At the PBEsol level, Cu2InMnSe4 in I-42m shows a bulk modulus of 66 GPa.
At the r²SCAN level, cubic Laves phase Pt2Ho shows a states at the Fermi level per eV per atom of its element (Ho 5d) of 0.50 and a states at the Fermi level per eV per atom of its element (Pt 5d) of 0.25.
At the r²SCAN level, AcAs2O6Cl in C2/c shows a formation energy of -1.95 eV/atom.
At the r²SCAN level, Ga2Co3La in No. 191 shows a density of 8.11 g/cm³.
At the r²SCAN level, Ta3C2 in No. 167 shows a field gradient Vzz (Ta) of 21.3 ×10²¹ V/m², a field gradient's asymmetry (Ta) of 0.74, a quadrupole coupling size (Ta) of 1630 MHz, a highest NQR line (Ta) of 329 MHz, a field gradient Vzz (C) of 0.21 ×10²¹ V/m² and a field gradient's asymmetry (C) of 0.00.
At the r²SCAN level, the Ni5Pt4(100) surface in No. 139 (t_film = 11.7 Å) shows a mean distance to the nearest neighbour of 2.479 Å, a distance between the film's outermost nuclei of 10.47 Å and a shortest distance between two atoms of 2.364 Å.
At the r2SCAN+rVV10 level, the Hg2MgSe3(010) surface in No. 44 shows a surface energy of 0.31 J/m2.
According to r²SCAN, LaSb5O12 in No. 166 has a shear modulus of 61.5 GPa, a Young's modulus of 152 GPa, a Poisson ratio of 0.23, a density of 6.12 g/cm³, a hydrostatic bulk modulus of 90.6 GPa and a universal anisotropy index of 0.51.
At the r²SCAN level, AlPd14Fe in No. 123 shows a volume of 14.7 Å³/atom.
According to PBEsol, MgY2Au in P4/mmm has a calculated band gap of 0.00 eV.
According to HSE06 + spin-orbit coupling, GaAs in P42/mnm has a undoped Seebeck coefficient (600 K) of -487 μV/K and a undoped Seebeck coefficient (900 K) of -352 μV/K.
At the PBEsol level, NiRb2Cl5 in No. 107 shows a lowest optical phonon at the zone centre (negative if imaginary) of 42.48 cm⁻¹.
According to r²SCAN, GaCu7Si2 in No. 139 has a reflectance (450 nm) of 29 %, a reflectance (550 nm) of 83 %, a reflectance (633 nm) of 89 % and a reflectance (650 nm) of 89 %.
At the r2SCAN+rVV10 level, Ti3SbTe3 in No. 176 shows a formation energy of -0.78 eV/atom.
At the r²SCAN level, ordered BaMg0.2Zn0.8 in No. 123 shows a plasma frequency of 4.03 eV, a rms Fermi velocity of 5.55 ×10⁵ m/s, a resistivity times mean free path of 17.5 ×10⁻¹⁶ Ω m², a lowest plasma frequency of 3.69 eV, a highest plasma frequency of 4.19 eV and a resistivity times mean free path along best axis of 15.8 ×10⁻¹⁶ Ω m².
According to HSE06, NH4NbO(C2O4)2·4H2O in P21/m has a calculated least direct gap of 5.20 eV and a calculated band gap with spin-orbit coupling of 5.19 eV.
At the r2SCAN+rVV10 level, Fm-3m MgSe(100) on P21/c La2Si2O7(011) shows a work of separation of 0.715 J/m², a shortest distance across of 2.00 Å and an interface dipole of 3.29 eV.
According to PBEsol, Bi2FeSrO6 in No. 146 has a largest spin moment on one atom of 3.709 μB.
At the r²SCAN level, InTiPd2 in No. 123 shows a colour CIELAB (L*) of 77, a colour CIELAB (a*) of 0.00, a colour CIELAB (b*) of 1 and a colour CIELAB (C*) of 1.
According to r2SCAN+U, Ti3O2 in No. 12 has a magnetic moment of 0.00 μB/atom.
According to r2SCAN+rVV10, glassy Ta0.48Hf0.26La0.15Nb0.11Ox (remark: a learned potential made the glass; this method failed its lab check; its conductivities tend to be low) has a Allen-Feldman thermal conductivity (100 K) of 0.360 W/(m K), a Allen-Feldman thermal conductivity (150 K) of 0.488 W/(m K), a Allen-Feldman thermal conductivity (200 K) of 0.583 W/(m K), a Allen-Feldman thermal conductivity (250 K) of 0.654 W/(m K), a Allen-Feldman thermal conductivity (400 K) of 0.773 W/(m K) and a Allen-Feldman thermal conductivity (500 K) of 0.812 W/(m K).
According to r²SCAN, C15 Cr2Hf has a bulk modulus of 63 GPa.
According to PBEsol, SnZr2 in No. 139 has a density of states within about 0.2 eV of the Fermi level of 0.678 states/eV per atom and an energy relative to the I4/mcm structure of -41.49 meV/atom.
According to r²SCAN, GaScO3 in No. 221 has an electronic permittivity by r2SCAN of 6.30.